Calculations on carbon dioxide (CO₂) (C2/c) with CHGNet 0.3.0+D3(BJ) (machine-learned potential) yield a cell volume V (24 atoms) of 188.8 Å³.
Calculations on HfZr₂O₂ (Amm2) with r²SCAN yield a cell volume V (10 atoms) of 150.3 Å³.
Calculations on Li₅ON (Imm2) with r²SCAN yield a cell volume V of 159.6 Å³ and a number of atoms in the cell of 14.
Calculations on ScSbO₃ (R3̄) with r2SCAN+rVV10 yield a cell volume V (hexagonal axes, 30 atoms) of 481.5 Å³.
With r2SCAN+rVV10, we obtain for Rb₂LiTaO₄ (I4̄) a cell volume V (16 atoms) of 276.6 Å³.
With r²SCAN, we obtain for Lu₂In₃ (P4/m) a cell volume V (10 atoms) of 244.3 Å³.
Calculations on Mn2FeSi (Fm-3m) with LDA (remark: not the ground state) yield a cell volume V (Z = 4) of 165.4 Å³.
With PET-OMat-S (machine-learned potential), we obtain for magnesium monosulfide (MgS) (P4₂/mnm) a cell volume V of 192.5 Å³ and a number of formula units Z of 4.